Calculated properties

Task: estimate the r2SCAN+D3 result for RbHg5Cl11 [C2/m].
Answer: cell volume 935.0 Å³, number of formula units Z 2 and volume per atom 27.50 Å³

Q: What does rVV10 give for ZrBr4 [P2/c]?
A: The cell volume is 322.1 Å³ and the number of formula units Z is 2.

Q: What does PBEsol give for CrCu3Te4 [P-43m]?
A: The cell volume is 195.6 Å³ and the number of formula units Z is 1.

Task: estimate the r2SCAN result for MgAu5 [P-62m].
Answer: cell volume (Z = 1) 104.7 Å³

Task: estimate the BEEF-vdW result for Sr6ZnAl [Cmmm].
Answer: cell volume 683.7 Å³ and number of formula units Z 2

Q: What does PET-OMAD-S (machine-learned potential) give for ordered AgAlSe1.5Te0.5 [C2]?
A: The cell volume is 407.4 Å³ and the number of atoms in the cell is 16.

Q: What does PBEsol give for In2B3P3As2 [R3m]?
A: The cell volume (hexagonal axes, 30 atoms) is 501.6 Å³ and the volume per atom is 16.72 Å³.

Task: estimate the HSE06 result for La5Si3 [I4/mcm].
Answer: cell volume (32 atoms) 903.0 Å³

Task: estimate the PBE+U result for Ag2CoSi2O6 [Fdd2].
Answer: cell volume 1241 Å³ and number of atoms in the cell 88

Q: What does r2SCAN+rVV10 give for Tl2HgTe2 [Pbam]?
A: The cell volume (Z = 2) is 342.1 Å³.

Task: estimate the r2SCAN result for CoFe3O6 [Cm].
Answer: cell volume (20 atoms) 214.8 Å³

Q: What does MACE-MPA-0 (machine-learned potential) give for Gd4BiSbS4 [P4/mmm]?
A: The cell volume (Z = 1) is 268.8 Å³.

Task: estimate the r2SCAN result for NaCa2Se [P4/nmm].
Answer: cell volume (Z = 6) 801.6 Å³ and volume per atom 33.40 Å³

Task: estimate the PBEsol result for NbW2MoSi8 [Cmmm].
Answer: cell volume (Z = 2) 326.5 Å³

Q: What does r2SCAN+SOC give for ScAgZnAl [F-43m]?
A: The cell volume is 270.2 Å³, the number of formula units Z is 4 and the volume per atom is 16.89 Å³.

Q: What does PBEsol give for LiAlS2 [I-42d]?
A: The cell volume (Z = 4) is 313.0 Å³.

Q: What does WC give for Sc2CoGa [P4/mmm]?
A: The cell volume is 65.62 Å³ and the number of formula units Z is 1.

Q: What does PET-OMat-S (machine-learned potential) give for Hf2TiW3C2 [P3m1]?
A: The cell volume is 120.4 Å³ and the number of atoms in the cell is 8.

Q: What does SevenNet-l3i5 (machine-learned potential) give for PNO [I212121]?
A: The cell volume is 155.1 Å³ and the number of atoms in the cell is 12.

Task: estimate the PET-OMAD-S (machine-learned potential) result for Ba2TiVS6 [P-3m1].
Answer: cell volume 213.2 Å³ and number of formula units Z 1

Task: estimate the r2SCAN result for Cu4WO5 [I4].
Answer: cell volume 1041 Å³ and number of formula units Z 8

Task: estimate the r2SCAN result for MoZn2 [R-3m].
Answer: cell volume (hexagonal axes) 132.3 Å³ and number of formula units Z 3

Task: estimate the PBEsol+U result for ordered Zn0.5Hg0.5S0.25Se0.5Te0.25 [Pmm2].
Answer: cell volume (8 atoms) 203.4 Å³

Q: What does optB88-vdW give for TiNbAl6 [C2/m]?
A: The cell volume (16 atoms) is 257.1 Å³.

Task: estimate the PBE result for ZrMoCSn [Pmm2].
Answer: cell volume (4 atoms) 79.02 Å³

Task: estimate the r2SCAN result for HfFe2 [I4/mmm].
Answer: cell volume 183.0 Å³ and number of formula units Z 4

Q: What does PBE+U give for ErCrTeO6 [P-31c]?
A: The cell volume (18 atoms) is 225.0 Å³ and the volume per atom is 12.50 Å³.

Q: What does rVV10 give for Ti2SnSSe5 [P3m1]?
A: The cell volume is 212.9 Å³ and the number of atoms in the cell is 9.

Task: estimate the r2SCAN result for ScNiAl2 [Cmcm].
Answer: cell volume 252.2 Å³ and number of atoms in the cell 16

Q: What does MACE-MPA-0 (machine-learned potential) give for Mn3SeTe2 [P-3m1]?
A: The cell volume is 136.0 Å³ and the number of formula units Z is 1.

Q: What does r2SCAN give for Al2GeSe [R-3m]?
A: The cell volume (hexagonal axes) is 591.8 Å³ and the number of atoms in the cell is 24.

Task: estimate the PBE+D3 result for CaCdC2O6 [R-3].
Answer: cell volume (hexagonal axes) 364.9 Å³, number of atoms in the cell 30 and volume per atom 12.16 Å³